CdGeTeO6 (space group P312) by a photodiode's simulation (drift-diffusion, with HSE06's gap and AMSET on r2SCAN's bands) -> photodiode f_3dB 5.43 GHz, bandwidth-efficiency product (BEP) 5.43 GHz, photodiode saturation current density 318.7 A/cm², photodiode quantum efficiency (QE) at 193 nm 100 %